Calculated properties

IrRh4Al5 [P4/m]
functional: r²SCAN
unit cell volume (Z = 1): 132.4 Å³

Ta₅NbCd₄ [Cmmm]
functional: PET-MAD-S 1.6 (machine-learned potential)
unit cell volume: 381.4 Å³
number of formula units Z: 2

HfZrO₂Se₂ [Pmm2]
functional: PET-MAD-S 1.6+D3(BJ) (machine-learned potential)
unit cell volume: 118.3 Å³
number of atoms in the cell: 6

NbFeP [Pnma]
functional: r²SCAN
unit cell volume: 150.8 Å³
number of atoms in the cell: 12
volume per atom: 12.57 Å³

NbNiAs [Pnma]
functional: PBEsol
unit cell volume (Z = 4): 166.4 Å³
volume per atom: 13.87 Å³

Zr₂TiO₆ [P2₁2₁2₁]
functional: r²SCAN
unit cell volume: 426.2 Å³
number of formula units Z: 4

lanthanum sulfide (La₂S₃) [R3̄c]
functional: PET-OMat-S (machine-learned potential)
unit cell volume (hexagonal axes, 30 atoms): 892.9 Å³
volume per atom: 29.76 Å³

Sc2InGaSiO8 [Cm]
functional: MACE-MPA-0 (machine-learned potential)
unit cell volume (Z = 2): 305.2 Å³

IrCu [Cmmm]
functional: LDA
unit cell volume: 51.98 Å³
number of atoms in the cell: 4

KLa₂NbO₆ [C2/m]
functional: r²SCAN
unit cell volume (Z = 4): 631.6 Å³
volume per atom: 15.79 Å³

Sr₃PbGa₈S₁₆ [Fddd]
functional: r²SCAN
unit cell volume: 5298 Å³
number of formula units Z: 8

Ac2NiMnO6 [C2/m]
functional: r2SCAN+U
unit cell volume: 243.0 Å³
number of formula units Z: 2

Al₂Ga₂S₅Se [C2]
functional: PBEsol
unit cell volume: 361.0 Å³
number of atoms in the cell: 20

MoReS2Te2 [Pmn21]
functional: r2SCAN+D3(BJ)
unit cell volume (Z = 2): 258.3 Å³

post-perovskite ferric oxide
functional: PBEsol
remark: doubtful
unit cell volume (20 atoms): 171.7 Å³
volume per atom: 8.583 Å³

Na₄SiGeS₅O [Cm]
functional: PBE
unit cell volume: 558.0 Å³
number of atoms in the cell: 24
volume per atom: 23.25 Å³

AgNpO2(SeO3) [P-1]
functional: r²SCAN
unit cell volume: 475.5 Å³
number of formula units Z: 4

Ca₂AgIn [P4/mmm]
functional: PET-OMat-S (machine-learned potential)
unit cell volume (Z = 1): 109.7 Å³
volume per atom: 27.43 Å³

YPtAg [Cmcm]
functional: r2SCAN+rVV10
unit cell volume (Z = 4): 241.2 Å³
volume per atom: 20.10 Å³

niobium disulfide (NbS₂) [P6̄m2]
functional: rev-vdW-DF2
unit cell volume (Z = 4): 228.2 Å³

NbMo₃C₂N₂ [P3̄m1]
functional: MACE-MPA-0 (machine-learned potential)
unit cell volume: 84.37 Å³
number of formula units Z: 1
volume per atom: 10.55 Å³

CaMn₂Sb₂ [P3̄m1]
functional: SevenNet-l3i5 (machine-learned potential)
remark: not the ground state
unit cell volume (Z = 1): 130.7 Å³
volume per atom: 26.14 Å³

Ga₃P₂Sb [I4̄m2]
functional: PBEsol+D3
unit cell volume (Z = 2): 272.8 Å³

AgCuPdSn [R3m]
functional: r²SCAN
unit cell volume (hexagonal axes): 391.3 Å³
number of formula units Z: 6
volume per atom: 16.31 Å³

CoSnAs [Pmn2₁]
functional: r2SCAN+rVV10
unit cell volume (Z = 2): 104.6 Å³
volume per atom: 17.44 Å³

Ag₂SnSSe₂ [Cmc2₁]
functional: PET-MAD-S 1.6 (machine-learned potential)
unit cell volume (24 atoms): 636.6 Å³
volume per atom: 26.52 Å³

vanadium disilicide (VSi₂) [I4/mmm]
functional: PBEsol
unit cell volume: 74.99 Å³
number of atoms in the cell: 6

Ti2TaSi6 [C222]
functional: r²SCAN
unit cell volume: 254.2 Å³
number of formula units Z: 2
volume per atom: 14.12 Å³

LiAgCrF6 [C2]
functional: r2SCAN+U
unit cell volume: 213.8 Å³
number of formula units Z: 2
volume per atom: 11.88 Å³

ZnMnTe2 [P-3m1]
functional: PBEsol
remark: not the ground state
unit cell volume: 91.16 Å³
number of formula units Z: 1

La₆BiAs₃P₂ [C2/m]
functional: r2SCAN+rVV10
unit cell volume: 718.8 Å³
number of formula units Z: 2
volume per atom: 29.95 Å³

Ba₂NbS₂Se₂ [I4/mmm]
functional: rMS-RPBEl
unit cell volume (14 atoms): 391.7 Å³